formula	space group	system	theory	remark	result
bixbyite In2O3	Ia-3	Ta on In's site, site 24d at 0.28 0 0.25, in the growth that favours it most	r2SCAN with HSE06 band edges	further charges may be stable; Its formation energy is below zero at every Fermi level, so either the crystal takes up this defect in bulk, or a competing phase that would limit it isn't listed	formation energy with Fermi level in mid gap -2.77 eV
orthorhombic Ag5VS4Br2	#38	-	DFT-HSE06	-	calculated least direct gap 1.18 eV; calculated band gap with spin-orbit coupling 1.18 eV
tetragonal YHfAu4	#123	-	DFT-r2SCAN	-	field gradient Vzz (Y) -1.19 ×10²¹ V/m²; field gradient's asymmetry (Y) 0.00; field gradient Vzz (Hf) -8.95 ×10²¹ V/m²; field gradient's asymmetry (Hf) 0.00; quadrupole coupling size (Hf) 729 MHz; highest NQR line (Hf) 156 MHz
Ruddlesden-Popper Sr2SnO4	I4/mmm	N on O's site, site 4c at 0 0.5 0, in the growth that favours it most	r2SCAN with HSE06 band edges	further charges may be stable	formation energy with Fermi level at valence band top (charge +3) -0.93 eV; formation energy with Fermi level at valence band top (charge +2) -0.12 eV; formation energy with Fermi level at valence band top (charge +1) 1.39 eV; formation energy with Fermi level at valence band top (charge 0) 2.86 eV; formation energy with Fermi level at valence band top (charge -1) 4.95 eV
KPrO2(10-14) deposited on calcium titanate (001)	-	-	r2SCAN+rVV10	-	work of separation 0.751 J/m²; shortest distance across 1.86 Å; interface dipole -2.08 eV
β-CuGaO2(010) surface	-	top layer O, then CuGa	DFT-r2SCAN	-	surface energy 1.27 J/m²
tetragonal Ga2AlPAs2	#119	0.5 GPa	DFT-r2SCAN	-	volume 21.8 Å³ per atom
monoclinic LiCuIn2TeSe3	#8	-	PET-OMat-S (machine-learned potential)	-	highest zone-centre vibration of the computed cell 336.9 cm⁻¹; energy of mixing from LiCuIn2Te4 and LiCuIn2Se4 in the I-42m structure 6.693 meV/atom